Simulation summary

K₂Mg₂PAs (P4mm) was studied in GGA-PBEsol, where its conduction-band effective mass equals 0.17 m_e.

Within HSE, Tm-site Mg (MgTm) in Tm₃B₅O₁₂ (Pmna) (site multiplicity 8, Wyckoff letter i, coordinates 0.14, -0.0, 0.31) (remark: further charges may be stable; 4f levels left out) is found to have a (0/-) level relative to the valence band maximum of 0.68 eV and a (0/-) level's depth below the conduction band minimum of 6.49 eV.

Within r2SCAN+rVV10, SrAc₂S₄ (I-42d) is found to have a m* of holes parallel to the (001) plane of 1.1 m_e and a hole mass parallel to the c-axis of 1.1 m_e.

RaY₂NiO₅ (Immm) was studied in r²SCAN, where its density equals 7.20 g/cm^3, its E_hull (compound itself excluded from the hull) equals 14 meV/atom and its atomization energy per atom equals 6.19 eV atom⁻¹.

Within r²SCAN, LiRu₃O₈ (P2₁/c) is found to have an E_hull of 0.0 meV/atom, an atomization energy per atom of 4.83 eV atom⁻¹ and a density of 5.75 g/cm^3.

Conduction-band electrons in Zr₂Pd₂AlSb (I-42d) was studied in r2SCAN+SOC (remark: The undoped crystal's own electrons and holes change the coefficient by 10 μV/K or more up to 10¹⁸ per cm³ at 600 K and up to 10¹⁹ at 900 K, and the second set's often at heavier doping and lower temperature too. Those values hang on the gap, and on giving electrons and holes the same relaxation time. HSE06 gives these bands a gap of 0.79 eV), where its Seebeck coefficient α for a doping density of 1e+18/cm³ at 300 K equals -548 μV/K, its Seebeck coefficient α for a doping density of 1e+19/cm³ at 300 K equals -354 μV/K, its Seebeck coefficient α for a doping density of 1e+20/cm³ at 300 K equals -179 μV/K and its Seebeck coefficient α for a doping density of 1e+21/cm³ at 300 K equals -47 μV/K.

Within r2SCAN+rVV10, ErNbN2 (P63/mmc) is found to have a density of 10.12 g/cm^3 and an E_hull (compound itself excluded from the hull) of -46 meV/atom.

Cs₂KYNb₂O₈ (P3m1) was studied in GGA-PBEsol, where its mean clamped-ion dielectric constant equals 3.372, its mean long-wavelength refractive index equals 1.836 and its refractive index difference ne − no equals 0.007.

Within r²SCAN, Y2RhAgAl4 (Amm2) is found to have an avg. Bader vol. (Y) of 16.1 Å^3, an avg. Bader vol. (Rh) of 32.8 Å^3, an avg. Bader vol. (Ag) of 29.6 Å^3 and an avg. Bader vol. (Al) of 14.8 Å^3.

C₁₀H₁₂AgF₄N₂NbO₃ (Cmme) was studied in r2SCAN+rVV10, where its conduction-band effective mass equals 1.70 m_e.

Within HSE, Cs2PbMgBr6 (Fm-3m) is found to have a calculated band gap Eg of 3.83 eV.

CaAsP (Pm) (at a temperature of 600 K) was studied in r²SCAN, where its median speed of heat-carrying phonons along the lowest-κ direction equals 1.9 km/s and its median phonon scattering time for heat-carrying modes in the direction of poorest heat conduction equals 6.8 ps.

Within r2SCAN+rVV10, C₁₄H₁₉NO₃S (P-1) is found to have a ΔE(VB1–VB2) of 0.21 eV.

Within HISS+SOC, InGa4As5 (I-4) (on the lattice of InGa4P5) is found to have a calculated minimum direct band gap of 2.300 eV. Measurements on Ga0.8In0.2As (alloy, F-43m) find a band gap of 1.13 eV (film, 300 K, direct, epitaxial single crystal on (100) GaAs, n = 1e17 to 1e18 cm-3, electroreflectance).

Within HSE, Cu₄NiSn (C2) is found to have an electronic DOS in a window of about ±0.2 eV centered on the Fermi energy of 0.250 states/eV per atom.

AuCrTe₄ (P2/m) was studied in r2SCAN+rVV10, where its N(EF) equals 0.068 per eV per atom.

Within r2SCAN+U ΔSCF, scaled to measurement, CsSrH3 (Pm-3m) is found to have an estimated E_abs (Ce³⁺, lowest 4f→5d) of 2.41 eV.

Within r²SCAN, TiNi₆Al₆ (Immm) is found to have an enthalpy of formation of -0.56 eV atom⁻¹.

Within r²SCAN, Mn2Co2NiIrGa2 (P-4m2) is found to have an elastic stiffness C11 of 345 GPa, an elastic stiffness C12 of 63.6 GPa, an elastic stiffness C13 of 157 GPa, an elastic stiffness C33 of 257 GPa, an elastic stiffness C44 of 138 GPa and an elastic stiffness C66 of 47.5 GPa.

Within r2SCAN+rVV10 shifted to the HSE06 gap, C₈H₆N₂O₃ (P2₁/c) is found to have an E_onset (direct absorption, α = 1/μm) of 2.85 eV, a calculated onset–gap separation (E_onset − E_gap) of 0.03 eV, an E_onset (direct absorption, α = 10/μm) of 3.13 eV, a direct-transition absorption coefficient α(589 nm) of 0.00 per μm and an ideal solar cell efficiency for a 0.5 μm thick absorber with direct absorption only of 5.8 %.

Within r²SCAN, Y₂Ni₉Al (Cmmm) is found to have an Y 4d orbital occupancy per atom of 2.3, an occupied Y 4d band centre relative to EF of -2.74 eV, a Ni 3d orbital occupancy per atom of 8.9, an occupied Ni 3d band centre relative to EF of -1.89 eV, an Al 3p orbital occupancy per atom of 2.5 and an occupied Al 3p band centre relative to EF of -3.55 eV.

PdO₂ (Pnnm) was studied in r²SCAN, where its conduction-band effective mass equals 1.80 m_e.

C₉H₆N₃O₇Tb (P-1) was studied in r2SCAN+rVV10, where its atomic volume equals 10.1 Å³/atom.

Sr2AsI (R-3m) was studied in r2SCAN+rVV10, where its principal EFG component Vzz at the Sr site equals 3.26 ×10²¹ V/m², its EFG asymmetry parameter η at the Sr site equals 0.00, its unsigned quadrupole coupling constant (QCC) of Sr equals 24.1 MHz, its Sr NQR frequency ν_NQR (highest line) equals 4.01 MHz, its principal EFG component Vzz at the As site equals 3.64 ×10²¹ V/m² and its EFG asymmetry parameter η at the As site equals 0.00.